Ga4Rh5Sn (P4/mmm, No. 123); r2SCAN; Re(ε) at 633 nm: 3.3; imaginary part of the relative permittivity at 633 nm: 15